At the r2SCAN level, a neutral zirconium vacancy (VZr) in cubic CaHe2ZrF6 [Fm-3m] (simulation box of 40 atoms) (remark: doubtful: the cell's symmetry or starting geometry may have kept it from a lower structure) shows a largest single-site spin moment (m_max) of 0.670 Bohr magnetons.
At the r2SCAN level, monoclinic Ca3Zn2In4 [C2/m] shows a mean Bader charge on calcium atoms of 1.36 e, a mean Bader charge on zinc atoms of -0.52 e and a mean Bader charge on indium atoms of -0.75 e.
At the HSE06 level, a chlorine interstitial (Cl_i) in diamond cubic Si shows an ε(+1/0) − E_v of 1.12 eV and an E_c − ε(+1/0) of 0.03 eV.
At the r²SCAN+U level, triclinic Ba5Ti8ReO23 [P1] shows a net spin moment of 0.00 μB per atom.